Calculations on orthorhombic InSbS<sub>3</sub> [No. 36] with rVV10 yield a cell volume V of 495.0 Å³ and a number of atoms in the cell of 20.

Calculations on β-LiSn [No. 141] with DFT (r2SCAN) yield a cell volume V of 505.4 Å³ and a number of formula units Z of 12.

Calculations on tetragonal CdVO<sub>3</sub> [No. 140] with MACE-MPA-0 (machine-learned potential) yield a cell volume V of 226.2 Å³ and a number of formula units Z of 4.

With PET-OMAD-S (machine-learned potential), we obtain for HfZrSi2O8 [I-4m2] a cell volume V of 259.4 Å³ and a number of formula units Z of 2.

With DFT (r2SCAN), we obtain for Co3Ni7 [C2/m] a cell volume V (Z = 2) of 212.0 Å³.

With optB86b-vdW, we obtain for tetragonal AgCuI<sub>2</sub> [No. 129] a cell volume V (8 atoms) of 227.7 Å³.

With DFT (r2SCAN), we obtain for RaSn3 [P63/mmc] a cell volume V (Z = 2) of 273.5 Å³.

Calculations on orthorhombic Rh<sub>16</sub>W<sub>7</sub>TeO<sub>48</sub> [No. 69] with DFT (r2SCAN) yield a cell volume V (288 atoms) of 3108 Å³.